Simulation summary

ZnSb2O6 (space group P-31m) by r2SCAN+rVV10 → unit cell volume (Z = 1) 103.4 Å³
NiIrGeSi (space group Pm) by PBEsol → unit cell volume 109.2 Å³, number of atoms in the cell 8
hexagonal BN by LDA → unit cell volume 35.04 Å³, number of formula units Z 2, volume per atom 8.760 Å³
PbTl5Si3 (space group P21/m) by r2SCAN → unit cell volume (72 atoms) 1945 Å³
Al3Sr7N2 (space group Cmmm) by r2SCAN → unit cell volume (24 atoms) 701.8 Å³, volume per atom 29.24 Å³
TaWGe2Si2 (space group P4mm) by SCAN → unit cell volume (Z = 1) 87.33 Å³
IrNiZr4Ge2Si2 (space group Cm) by r2SCAN → unit cell volume 337.5 Å³, number of atoms in the cell 20
dolomite (MgCaC2O6) by PET-OMAD-S (machine-learned potential) → unit cell volume (hexagonal axes, Z = 3) 318.8 Å³
SnAl3Pd2 (space group Pn-3m) by HSE06 → unit cell volume 220.0 Å³, number of formula units Z 2
NOCl3 (space group P21/m) by r2SCAN+D4 → unit cell volume 255.2 Å³, number of atoms in the cell 10, volume per atom 25.52 Å³
Sn3Ga2Sm3 (space group Cmcm) by r2SCAN → unit cell volume (Z = 4) 800.0 Å³
Mg2Pb6Ge11O30 (space group P3) by r2SCAN+rVV10 → unit cell volume (49 atoms) 628.7 Å³
ZnTe (space group P63/mmc) by PBE (remark: doubtful) → unit cell volume 96.27 Å³, number of atoms in the cell 4
Si5Ge7 (space group C2) by PET-OMat-S (machine-learned potential) → unit cell volume (24 atoms) 483.8 Å³
In3AlAs3Sb (space group R3m) by MACE-MPA-0 (machine-learned potential) → unit cell volume (hexagonal axes) 710.4 Å³, number of atoms in the cell 24
Ni3S4 (space group Fd-3m) by BEEF-vdW → unit cell volume 865.8 Å³, number of atoms in the cell 56, volume per atom 15.46 Å³
In2PtRh3Sb2 (space group Pm) by r2SCAN+rVV10 → unit cell volume (8 atoms) 149.8 Å³
AgPtRhNb (space group I-4m2) by rMS-RPBEl → unit cell volume (8 atoms) 123.9 Å³, volume per atom 15.49 Å³
MoSc2C3 (space group C2/m) by r2SCAN → unit cell volume (24 atoms) 275.3 Å³
Zr2Sc7NaN10 (space group R3m) by LDA → unit cell volume (hexagonal axes) 681.0 Å³, number of atoms in the cell 60, volume per atom 11.35 Å³
AlGa4BP6 (space group P3m1) by PET-OMat-S (machine-learned potential) → unit cell volume (12 atoms) 231.5 Å³
SnIn2O5 (space group Pnma) by HSE06 → unit cell volume (32 atoms) 400.0 Å³, volume per atom 12.50 Å³
Ag2Sb2S3Te3 (space group Cm) by PBEsol → unit cell volume (20 atoms) 549.2 Å³, volume per atom 27.46 Å³
Fe (space group I4/mmm) by PBEsol → unit cell volume 20.49 Å³, number of atoms in the cell 2, volume per atom 10.25 Å³